Simulation summary

At the r2SCAN meta-GGA level, ScAsS in Pnma, no. 62 shows a cell volume V (12 atoms) of 237.1 Å³.
According to rev-vdW-DF2, AlBrI2 in P-1, no. 2 has a cell volume V (8 atoms) of 312.8 Å³.
At the r2SCAN meta-GGA level, Pb3Ga4O12 in P-1, no. 2 shows a cell volume V (Z = 2) of 437.8 Å³ and a volume per atom of 11.52 Å³.
At the MS-PBEl level, LiVOsSi in F-43m, no. 216 shows a cell volume V of 200.2 Å³ and a number of atoms in the cell of 16.